{"compound": "Sn2HfO4", "space_group": "No. 135", "method": "N12", "computed lowest direct bandgap [eV]": 2.061}